First-principles data

With PET-MAD-S 1.6 (machine-learned potential), we obtain for La2CN2O2 (P-3m1) (remark: without LO-TO splitting) a top optical phonon of 2032 cm⁻¹. Calculations on monoclinic Pd2AsTe (P21/c, monoclinic) with r²SCAN yield an electrons per atom (filled shells, Te 5s) of 1.8, a band centre from the Fermi level (filled shells, Te 5s) of -11.95 eV, an electrons per atom (filled shells, Te 5p) of 4.1 and a band centre from the Fermi level (filled shells, Te 5p) of -3.86 eV. Calculations on orthorhombic C14H22N2Sn (Cmcm, orthorhombic) with r²SCAN+rVV10 yield an energy above hull of 113 meV/atom, a cohesive energy of 4.51 eV/atom, a density of 1.62 g/cm³ and a formation energy with spin-orbit coupling of -0.094 eV/atom. Calculations on monoclinic NaAgCrCl6 (C2, monoclinic) with r²SCAN+U yield an electrons per atom (filled shells, Ag 4d) of 9.5, a band centre from the valence band top (filled shells, Ag 4d) of -3.04 eV, an electrons per atom (filled shells, Cr 3d) of 4.4, a band centre from the valence band top (filled shells, Cr 3d) of -2.46 eV, an electrons per atom (filled shells, Cl 3p) of 5.5 and a band centre from the valence band top (filled shells, Cl 3p) of -2.25 eV. With r²SCAN+U, we obtain for orthorhombic LiMnP3O9 (P212121, orthorhombic) an energy of formation of -2.48 eV per atom. Calculations on monoclinic BaB2S4 (P21/c, monoclinic) (evaluated at temperature T = 300 K) with r²SCAN yield a median speed (heat carriers along the best direction) of 1.8 km/s and a median lifetime (heat carriers along the best direction) of 13 ps. With r²SCAN, we obtain for orthorhombic PtSn11O24 (Pmmm, orthorhombic) a shear modulus of 98 GPa and a Young's modulus of 255 GPa. With r²SCAN, we obtain for orthorhombic BaAg2AuZn (Imm2, orthorhombic) a nearest neighbours (Ag–Ag) of 2.70 Å, a nearest neighbours (Au–Zn) of 2.70 Å and a nearest neighbours (Ba–Au) of 3.51 Å.